formula & symmetry & method & energy above the hull (EAH) [meV atom⁻¹] & cohesive energy E$_c$ [eV/atom] & N(E$_F$) [per eV per atom] & Sommerfeld constant without mass enhancement [mJ/(mol K²)] & crystal density [g/cm³] \\
\hline
tetragonal Ba$_{10}$CuRu$_4$O$_{20}$ & I4/m & r²SCAN & 3 & 5.32 & 0.18 & 14.3 & 6.61 \\